Computed values

Br1 Cl1 I1 (P1) by r²SCAN+rVV10 shifted to the HSE06 gap -> refractive index at long wavelengths 2.49, electronic permittivity 6.22, refractive index at 589 nm 3.11, birefringence at long wavelengths 1.026, birefringence at 589 nm 2.094, onset of direct absorption at 1 per μm 2.41 eV